Computed values

According to HSE06, Ge4SSe2Te (#160) has a mean electron effective mass of 0.23 m_e. According to r2SCAN+U, Magnéli phase Ti7O13 has a mean electron effective mass of 3.20 m_e. According to r2SCAN, lithium silver selenide (LiAgSe) (#70) has a mean electron effective mass of 0.29 m_e. According to r2SCAN, Ba4Hf3O10 (I4/mmm) has a mean electron effective mass of 0.51 m_e. At the r2SCAN level, Mg2SnNb2O8 (C2/c) shows a mean electron effective mass of 16.00 m_e. According to r2SCAN+rVV10, C9H19AlN2 (#59) has a mean electron effective mass of 4.40 m_e. At the r2SCAN+rVV10 level, B2 rubidium bromide shows a mean electron effective mass of 0.33 m_e. According to r2SCAN+rVV10, BOS (P1) has a mean electron effective mass of 0.41 m_e. According to AM05, scandium zinc oxide (Sc2Zn2O5) (#164) has a mean electron effective mass of 0.45 m_e. According to r2SCAN, C9H7As3 (P-1) (remark: doubtful) has a mean electron effective mass of 1.36 m_e. At the r2SCAN+D3(BJ) level, Ga2Bi2SeS (Cm) (1 + 1 superlattice) shows a mean electron effective mass of 0.27 m_e. According to r2SCAN+rVV10, K2MgI2Br2 (C2/m) has a mean electron effective mass of 0.34 m_e. According to r2SCAN+U+rVV10, cesium iron chloride (Cs2FeCl4) (#139) has a mean electron effective mass of 2.80 m_e. At the r2SCAN+rVV10 level, Hg3SnTe2F6 (#12) shows a mean electron effective mass of 0.49 m_e. At the r2SCAN+rVV10 level, potassium zirconium selenide (K3ZrSe3) (#12) shows a mean electron effective mass of 0.57 m_e. According to r2SCAN+rVV10, CmPoBr (P4/nmm) has a mean electron effective mass of 0.37 m_e. At the r2SCAN+rVV10 level, dysprosium uranium selenide (DyUSe4) (#12) shows a mean electron effective mass of 7.40 m_e. At the r2SCAN+rVV10 level, C15H15F3O (#4) shows a mean electron effective mass of 3.00 m_e. At the r2SCAN level, CsRbHfO3 (C2/c) shows a mean electron effective mass of 0.44 m_e. At the r2SCAN+rVV10 level, sodium lithium iodide (Na3LiI4) (#65) shows a mean electron effective mass of 0.30 m_e. At the PBEsol level, CdGa4P4S (#160) shows a mean electron effective mass of 0.14 m_e. According to r2SCAN, magnesium selenate (#74) has a mean electron effective mass of 0.51 m_e. According to r2SCAN+rVV10, potassium cerium praseodymium sulfide (K3Ce2PrS6) (#12) has a mean electron effective mass of 1.00 m_e. At the r2SCAN+D3(BJ) level, mercurous bromide (#139) shows a mean electron effective mass of 0.35 m_e.